{"compound": "Na2Hg2CaBi2", "space_group": "R-3m", "method": "optB88-vdW", "cell volume (hexagonal axes, 21 atoms) [Å³]": 635.8, "volume per atom [Å³]": 30.27}
{"compound": "AgHg2GaS4", "space_group": "Pmn21", "method": "GGA-PBEsol", "cell volume [Å³]": 370.4, "number of atoms in the cell": 16, "volume per atom [Å³]": 23.15}
{"compound": "NaAlSiS4", "space_group": "I-4", "method": "GGA-PBEsol", "volume of the unit cell (14 atoms) [Å³]": 309.3}
{"compound": "NaCd2ScSe3S", "space_group": "Cm", "method": "r2SCAN meta-GGA", "conventional cell volume [Å³]": 456.7, "number of atoms in the cell": 16, "volume per atom [Å³]": 28.54}
{"compound": "Ti3Pt5", "space_group": "Ibam", "method": "r2SCAN meta-GGA", "cell volume V (32 atoms) [Å³]": 492.2, "volume per atom [Å³]": 15.38}
{"compound": "Mg2Te5Zn3", "space_group": "No. 44", "method": "GGA-PBE", "conventional cell volume [Å³]": 638.4, "number of formula units Z": 2}
{"compound": "CoPt", "space_group": "No. 51", "method": "MACE-MPA-0 (machine-learned potential)", "unit cell volume (4 atoms) [Å³]": 53.89, "volume per atom [Å³]": 13.47}
{"compound": "P2Sr2Zn", "space_group": "No. 139", "method": "PET-MAD-S 1.6 (machine-learned potential)", "volume of the unit cell [Å³]": 295.5, "number of formula units Z": 2, "volume per atom [Å³]": 29.55}
{"compound": "Al3BeLi4", "space_group": "No. 115", "method": "r2SCAN meta-GGA", "cell volume (8 atoms) [Å³]": 115.9}
{"compound": "S16Te7W", "space_group": "No. 166", "method": "HSE06+D3", "cell volume (hexagonal axes) [Å³]": 1649, "number of formula units Z": 3}
{"compound": "AuLi2Sn", "space_group": "No. 216", "method": "r2SCAN meta-GGA", "unit-cell volume [Å³]": 271.8, "number of atoms in the cell": 16}
{"compound": "V3Fe2Ga2", "space_group": "R-3m", "method": "r2SCAN meta-GGA", "unit cell volume (hexagonal axes) [Å³]": 270.5, "number of formula units Z": 3, "volume per atom [Å³]": 12.88}
{"compound": "Al2InN3", "space_group": "No. 156", "method": "GGA-PBEsol", "volume of the unit cell (6 atoms) [Å³]": 72.39, "volume per atom [Å³]": 12.07}
{"compound": "Cs2Sn2Te3", "space_group": "No. 199", "method": "r2SCAN+rVV10", "volume of the unit cell [Å³]": 1508, "number of formula units Z": 4}
{"compound": "Fe3Na8S8", "space_group": "No. 5", "method": "GGA-PBEsol", "unit cell volume [Å³]": 787.0, "number of atoms in the cell": 38, "volume per atom [Å³]": 20.71}
{"compound": "MgZn3Mo4O16", "space_group": "C2", "method": "PET-OMAD-S (machine-learned potential)", "volume of the unit cell [Å³]": 521.1, "number of formula units Z": 2}
{"compound": "GeSiO4", "space_group": "Cmmm", "method": "WC", "unit cell volume [Å³]": 104.4, "number of formula units Z": 2, "volume per atom [Å³]": 8.704}
{"compound": "ordered Zr3Ge0.5Si0.5", "space_group": "No. 187", "method": "r2SCAN meta-GGA", "unit cell volume [Å³]": 161.2, "number of atoms in the cell": 8}
{"compound": "rocksalt lithium chloride", "space_group": "No. 225", "method": "PET-MAD-S 1.6 (machine-learned potential)", "cell volume V (8 atoms) [Å³]": 134.2}
{"compound": "MgScZnSn", "space_group": "F-43m", "method": "r2SCAN meta-GGA", "volume of the conventional unit cell [Å³]": 325.3, "number of formula units Z": 4}
{"compound": "alpha-sodium aluminate", "method": "PET-OMat-S (machine-learned potential)", "unit cell volume (hexagonal axes) [Å³]": 117.2, "number of atoms in the cell": 12}
{"compound": "beta-Ga2O3", "space_group": "C2/m", "method": "SevenNet-0 (machine-learned potential)", "volume of the conventional unit cell [Å³]": 219.2, "number of atoms in the cell": 20}
{"compound": "α-nickel(II) sulfide", "method": "MACE-MPA-0 (machine-learned potential)", "cell volume [Å³]": 53.87, "number of formula units Z": 2}
{"compound": "ScAlN2", "space_group": "P3m1", "method": "PET-OMat-S (machine-learned potential)", "cell volume [Å³]": 100.7, "number of formula units Z": 2}
{"compound": "L12 FePd3", "space_group": "Pm-3m", "method": "HSE06 hybrid DFT", "unit cell volume [Å³]": 57.92, "number of formula units Z": 1}
{"compound": "FeLa2O6Sc", "space_group": "No. 187", "method": "SevenNet-0 (machine-learned potential)", "volume of the unit cell [Å³]": 183.6, "number of atoms in the cell": 10}
{"compound": "Sb2S2Se", "space_group": "R-3m", "method": "DFT-LDA", "unit cell volume (hexagonal axes) [Å³]": 355.0, "number of atoms in the cell": 15}
{"compound": "CPbSi3", "space_group": "No. 12", "method": "rev-vdW-DF2", "unit cell volume (20 atoms) [Å³]": 370.1}
{"compound": "Ni18O21Rh2", "space_group": "No. 12", "method": "r2SCAN+U", "cell volume [Å³]": 773.3, "number of atoms in the cell": 82}
{"compound": "MnP-type nickel monosilicide", "method": "OFR2", "cell volume [Å³]": 95.04, "number of formula units Z": 4}
{"compound": "Ti6InSi", "space_group": "P-6m2", "method": "HSE06 hybrid DFT", "cell volume V [Å³]": 132.5, "number of atoms in the cell": 8}
{"compound": "H6PdPt", "space_group": "No. 148", "method": "SevenNet-l3i5 (machine-learned potential)", "unit cell volume (hexagonal axes, Z = 3) [Å³]": 208.3}